First-principles data

formula, symmetry, method, remark, result
Ba3CaTiWO9, P6_3mc, r²SCAN, signs depend on the cell's orientation, NLO coefficient d33 -1.53 pm/V; NLO coefficient d31 0.76 pm/V
ordered Ga0.25Al0.75As, P-43m, r²SCAN, signs depend on the cell's orientation, NLO coefficient d14 40.5 pm/V
Zn7P10, Fdd2, r²SCAN, signs depend on the cell's orientation, NLO coefficient d33 8.81 pm/V; NLO coefficient d32 -4.27 pm/V; NLO coefficient d31 3.97 pm/V
CaAu2F12, P-4m2, r²SCAN, signs depend on the cell's orientation, NLO coefficient d31 -0.45 pm/V
BaMg3TiN4, Cm, r²SCAN, signs depend on the cell's orientation, NLO coefficient d13 16.2 pm/V; NLO coefficient d32 15.5 pm/V; NLO coefficient d33 7.14 pm/V; NLO coefficient d31 -6.45 pm/V; NLO coefficient d11 -5.27 pm/V; NLO coefficient d12 -2.48 pm/V
K2ZnP4O12, Cc, r²SCAN, signs depend on the cell's orientation, NLO coefficient d13 0.14 pm/V; NLO coefficient d12 -0.11 pm/V; NLO coefficient d31 -0.09 pm/V; NLO coefficient d11 0.09 pm/V; NLO coefficient d33 0.05 pm/V; NLO coefficient d32 -0.04 pm/V
selenium disulfide, C2, r²SCAN, signs depend on the cell's orientation, NLO coefficient d22 -95.6 pm/V; NLO coefficient d16 44.2 pm/V; NLO coefficient d23 -15.1 pm/V; NLO coefficient d14 -2.67 pm/V